Simulation summary

compound  space group  theory  result
ClH5Sr3  #63  r²SCAN  electron density of states mass 1.6 m_e; effective density of conduction states at 300 K 5.2e+19 per cm³; distance to the next conduction band 0.31 eV; hole mass 0.79 m_e; hole density of states mass 1.4 m_e; effective density of valence states at 300 K 4.2e+19 per cm³
BiGaO5Sn  #15  r²SCAN  electron density of states mass 1.2 m_e; effective density of conduction states at 300 K 3.5e+19 per cm³; distance to the next conduction band 1.62 eV; hole mass 1.8 m_e; hole density of states mass 2.9 m_e; effective density of valence states at 300 K 1.2e+20 per cm³
Rb2S4SrU  #10  r²SCAN+rVV10  electron density of states mass 2.3 m_e; effective density of conduction states at 300 K 9e+19 per cm³; distance to the next conduction band of its spin 0.16 eV; distance to the conduction bottom of the other spin 0.90 eV; hole mass 3.0 m_e; hole density of states mass 3.1 m_e
CaCu2GeSe4  I-42m  r²SCAN  electron density of states mass 0.19 m_e; effective density of conduction states at 300 K 2.1e+18 per cm³; distance to the next conduction band 1.07 eV; hole mass 0.86 m_e; hole density of states mass 1.4 m_e; effective density of valence states at 300 K 4.2e+19 per cm³
CeK2O15Ta5  #127  r²SCAN+U  electron density of states mass 2.4 m_e; effective density of conduction states at 300 K 9.6e+19 per cm³; distance to the next conduction band of its spin 0.00 eV; distance to the conduction bottom of the other spin 0.01 eV; hole mass 47 m_e; hole density of states mass 12 m_e
Cs3O8RbRu2  #164  r²SCAN  electron density of states mass 15 m_e; effective density of conduction states at 300 K 1.5e+21 per cm³; distance to the next conduction band of its spin 0.01 eV; hole mass 29 m_e; hole density of states mass 18 m_e; effective density of valence states at 300 K 1.9e+21 per cm³
TlAgGa2Cl8  R-3  r²SCAN+rVV10  electron density of states mass 1.5 m_e; effective density of conduction states at 300 K 4.8e+19 per cm³; distance to the next conduction band 0.69 eV; hole mass 8.5 m_e; hole density of states mass 12 m_e; effective density of valence states at 300 K 9.8e+20 per cm³
CoF5Mg  #15  r²SCAN+U  electron density of states mass 21 m_e; effective density of conduction states at 300 K 2.5e+21 per cm³; distance to the next conduction band of its spin 0.00 eV; hole mass 12 m_e; hole density of states mass 11 m_e; effective density of valence states at 300 K 9.6e+20 per cm³